DFT results

formula & symmetry & method & remark & result \\
\hline
VOCl & Pmmn & r2SCAN+U+rVV10 & - & magnetic moment 0.00 μB/formula unit \\
Cd3Mn3Se4Te2 & P3m1 & HSE06 & not the ground state & net moment m per formula unit 15.0 μ_B \\
CO₂Ti₂Tl & P6₃/mmc, #194 & r2SCAN & - & total spin moment per formula unit 0.00 μB \\
CsHf₃N₅Zr & P6₃mc, #186 & r2SCAN+rVV10 & - & net magnetic moment 0.00 μB per formula unit \\